First-principles data

Within DFT-r2SCAN, Cs2CeBr6 (space group No. 164) is found to have a conventional cell volume (9 atoms) of 345.3 Å³.